First-principles data

Ti₄InAl (P6̄m2, hexagonal) by LAK → volume of the conventional unit cell 108.6 Å³, number of formula units Z 1, volume per atom 18.10 Å³